First-principles data

When P-3m1 Ta2C (0001) on C2/m AlNbO4 (001) is calculated with r²SCAN+rVV10, the shortest interfacial contact distance is 2.06 Å and the interface dipole (ID) is 1.05 eV.

We ran r²SCAN+rVV10 on Fd-3m MgAl2O4 (100) on Fd-3m CoCr2O4 (100) and found that its shortest interfacial contact distance is 1.90 Å.